Simulation summary

Calculations on Ag$_{3}$O (silver oxide) (P$\bar{3}$1m) with r²SCAN (remark: without LO-TO splitting) yield a highest optical phonon frequency at Γ of 350 cm-1. Calculations on YMg2Zn (F-43m) with r²SCAN yield a wavelength at the reflectance minimum of 580 nm and a reflectivity at the bottom of the spectral dip of 51 %. With r²SCAN, we obtain for Ta$_{2}$N$_{3}$F (C2/m) a ΔH$_{f}$ of -1.69 eV/atom. Calculations on intermetallic Fe$_{3}$CoNi$_{6}$ (P2$_{1}$/m) with r²SCAN yield a plasma energy ħω_p of 5.53 eV, an RMS Fermi velocity of 4.54 ×10⁵ m/s, a ρ·λ of 12.1 ×10⁻¹⁶ Ω m², a minimum plasma energy ħω_p of 5.44 eV, a maximum plasma frequency of 5.64 eV and a product of bulk resistivity and mean free path (ρ$_{0λ}$) along the optimal axis of 10.7 ×10⁻¹⁶ Ω m². Calculations on Tl$_{2}$ScInBr$_{6}$ (thallium scandium indium bromide) (R$\bar{3}$) with r²SCAN+rVV10 yield a principal component of the electric field gradient at the indium site of 3.43 ×10²¹ V/m², an indium electric field gradient (EFG) asymmetry parameter of 0.00, a magnitude of e²qQ/h at the In site of 64.0 MHz, a highest-frequency In NQR line of 10.7 MHz, a principal component of the electric field gradient at the bromine site of 10.5 ×10²¹ V/m² and a bromine electric field gradient (EFG) asymmetry parameter of 0.21. Calculations on CaRh$_{2}$Ge$_{2}$ (calcium rhodium germanide) (I4/mmm) with LDA yield a DOS within ~0.2 eV of E$_{F}$ of 0.314 states/eV per atom. With r²SCAN+rVV10, we obtain for amorphous Si64C29O7 at 2.610 g/cm³ (remark: a learned potential made the glass) a specific heat capacity in the harmonic approximation at 100 K of 0.222 J/(g K), a specific heat capacity in the harmonic approximation at 150 K of 0.394 J/(g K), a specific heat capacity in the harmonic approximation at 200 K of 0.539 J/(g K), a specific heat capacity in the harmonic approximation at 250 K of 0.654 J/(g K), a specific heat capacity in the harmonic approximation at room temperature of 0.743 J/(g K) and a specific heat capacity in the harmonic approximation at 400 K of 0.864 J/(g K). With HSE06, we obtain for the (001) face of B-Nb$_{2}$O$_{5}$ (C2/c) (O-terminated, with O beneath, from the bulk band edges) a surface ionisation energy of 8.92 eV. Measurements on Nb2O5 (phase not stated) find a surface ionisation energy of 7.79 eV. Calculations on a fluorine dopant on an oxygen site in Sc$_{11}$Nb$_{3}$O$_{24}$ (scandium niobium oxide) (P1) (under growth conditions most conducive to the defect, on the 1a site at (0.52, 0.74, 0.28)) with r²SCAN with HSE06 band edges (remark: further charges may be stable) yield a formation energy with the Fermi level at midgap of -1.02 eV. With GGA-PBEsol, we obtain for intermetallic TiPtAl (P6$_{3}$/mmc) (+2.4% uniaxial deformation along [11$\bar{2}$0]) a lowest zone-center optical phonon frequency (negative if imaginary) of 75.09 cm-1. With r²SCAN+rVV10, we obtain for Sn$_{4}$As$_{3}$Se (C2/m) a Sn–As nearest-neighbor distance of 2.85 Å and a Sn–Se nearest-neighbor distance of 2.94 Å. With GGA-PBEsol, we obtain for ScZnGaSi (scandium zinc gallium silicide) (Pmmm) a DOS within ~0.2 eV of E$_{F}$ of 0.388 states/eV per atom, an average v$_{F}$ of 6.624 10⁵ m/s, a Voigt–Reuss–Hill shear modulus of 49.82 GPa, a polycrystalline Young's modulus (Hill) of 127.1 GPa, a direction-averaged ω$_{p}$ of 6.770 eV and an orientation-averaged ρλ product of 9.436 10⁻¹⁶ Ω m². Calculations on Ni on Ge's site in chalcopyrite CdGeAs2 (I-42d) (in the growth that favours it most) with r²SCAN+rVV10 with HSE06 band edges yield a formation energy (charge +2, Fermi level at VBM) of 2.21 eV, a formation energy (charge 0, Fermi level at VBM) of 1.62 eV, a formation energy (charge -1, Fermi level at VBM) of 1.92 eV, a formation energy (charge -2, Fermi level at VBM) of 2.57 eV and a formation energy (charge -3, Fermi level at VBM) of 3.87 eV. Calculations on Mo$_{4}$S$_{2}$Se$_{5}$Te (P3m1) with GFN1-xTB (tight binding) (remark: doubtful: it relaxed to a cell whose proportions differ from the given one's by over 8%) yield a volume per atom of 19.4 Å^3/atom. Calculations on intermetallic Ca$_{2}$Rh$_{3}$Mg (R$\bar{3}$m) with GGA-PBEsol (remark: doubtful: the average over energy may be far from the value at the Fermi level itself, and can even change the other way) yield a DOS within ~0.4 eV of E$_{F}$ of 0.922 states/eV per atom. Calculations on a ZrGa$_{2}$/AlGaN$_{2}$(000$\bar{1}$) Schottky junction with r²SCAN with HSE06 band edges (remark: this method failed its lab check) yield a φ$_{Bn}$ of 1.69 eV and a φ$_{Bp}$ of 2.50 eV.